r2SCAN run on Ba5Ga5Pb in P-6m2 finished: cell volume V (11 atoms) = 345.1 Å³
r2SCAN+rVV10 run on PdPb2 in I4/mcm finished: volume of the unit cell (Z = 4) = 277.8 Å³
r2SCAN+rVV10 run on Rb3KCdCl6 in R-3c finished: volume of the conventional unit cell (hexagonal axes) = 1987 Å³, number of atoms in the cell = 66
r2SCAN run on Lu2Pt in Pnma finished: unit cell volume (12 atoms) = 277.1 Å³
MACE-MPA-0 (machine-learned potential) run on Zr5NbC5 in C2/m finished: conventional cell volume (22 atoms) = 306.0 Å³, volume per atom = 13.91 Å³
HSE06 run on orthorhombic perovskite bismuth indate in Pna21 finished: unit cell volume = 283.5 Å³, number of atoms in the cell = 20
r2SCAN run on Sr2PtAuAl12 in I4/mmm finished: cell volume (Z = 2) = 646.2 Å³
PBEsol run on TiVN in P4/mmm finished: conventional cell volume (Z = 1) = 33.61 Å³
r2SCAN run on Li4BrCl3 in Pm-3m finished: cell volume V = 141.8 Å³, number of formula units Z = 1, volume per atom = 17.73 Å³
PET-MAD-S 1.6 (machine-learned potential) run on InGa3PSbAs2 in Pmm2 finished: conventional cell volume = 199.5 Å³, number of formula units Z = 1
PBE run on Ga6AsSb5 in Cm finished: volume of the conventional unit cell = 694.4 Å³, number of atoms in the cell = 24
HSE06 run on SrCaPtCuAl4 in Pm finished: cell volume V = 167.0 Å³, number of formula units Z = 1, volume per atom = 20.88 Å³